Simulation summary

r2SCAN predicts that Pb4GaRb3 (Pmmn) has a worst-axis ρ0λ of 952 ×10⁻¹⁶ Ω m².

r2SCAN gives Al3Pt4PdY2 (P-4m2) a worst-axis ρ0λ of 32.4 ×10⁻¹⁶ Ω m².

r2SCAN gives Ni3Hf4P8 (P-4m2) a worst-axis ρ0λ of 80.4 ×10⁻¹⁶ Ω m².

r2SCAN gives AuIn4 (Ccce) a worst-axis ρ0λ of 15.7 ×10⁻¹⁶ Ω m².

r2SCAN gives TaV2Ga2 (P4/mbm) a worst-axis ρ0λ of 37.9 ×10⁻¹⁶ Ω m².

r2SCAN gives AlAu4Zr5 (P4/mmm) a worst-axis ρ0λ of 21.6 ×10⁻¹⁶ Ω m².

r2SCAN gives CoMoHf2 (P4/mmm) a worst-axis ρ0λ of 23.6 ×10⁻¹⁶ Ω m².

r2SCAN+rVV10 predicts that TaS2 (R-3m) has a worst-axis ρ0λ of 138 ×10⁻¹⁶ Ω m².

r2SCAN predicts that Sn2PtPd2Rh (Pmc2_1) has a worst-axis ρ0λ of 42.3 ×10⁻¹⁶ Ω m².

r2SCAN gives Co2AuZn3 (Cmmm) a worst-axis ρ0λ of 14.7 ×10⁻¹⁶ Ω m² and a spin polarization P of the electric current of 88 %.

r2SCAN predicts that Ti2CrB2 (P4/mbm) has a worst-axis ρ0λ of 26.4 ×10⁻¹⁶ Ω m².

r2SCAN gives Al3Au4Mg2 (Cmce) a worst-axis ρ0λ of 18.3 ×10⁻¹⁶ Ω m².

r2SCAN gives Ga12InMg3 (P4/mmm) a worst-axis ρ0λ of 10.9 ×10⁻¹⁶ Ω m².

r2SCAN gives Au2Ir3La6 (C2/m) a worst-axis ρ0λ of 43.1 ×10⁻¹⁶ Ω m².

r2SCAN predicts that Zn2Au10Ca (Fmmm) has a worst-axis ρ0λ of 16.7 ×10⁻¹⁶ Ω m².

r2SCAN gives ZrNi2Ge3 (I4/mmm) a worst-axis ρ0λ of 50.7 ×10⁻¹⁶ Ω m².

r2SCAN gives Ti2YSi4 (Immm) a worst-axis ρ0λ of 27.2 ×10⁻¹⁶ Ω m².

r2SCAN gives GaZn2Cu6 (C2/m) a worst-axis ρ0λ of 8.61 ×10⁻¹⁶ Ω m².

r2SCAN predicts that ZnSc2As (Amm2) has a worst-axis ρ0λ of 28.8 ×10⁻¹⁶ Ω m².

r2SCAN predicts that ZrPd5Ge (P4/mmm) has a worst-axis ρ0λ of 40.8 ×10⁻¹⁶ Ω m².

r2SCAN predicts that CuPd6Se2 (Fmmm) has a worst-axis ρ0λ of 32.6 ×10⁻¹⁶ Ω m².

r2SCAN+rVV10 gives MnAgCs2Se4 (Fddd) a worst-axis ρ0λ of 862 ×10⁻¹⁶ Ω m² and a spin polarization P of the electric current of 99 %.

r2SCAN predicts that Al6NiCa (P4/mmm) has a worst-axis ρ0λ of 17.4 ×10⁻¹⁶ Ω m².

r2SCAN gives Fe5V2 (I4/mmm) a worst-axis ρ0λ of 133 ×10⁻¹⁶ Ω m².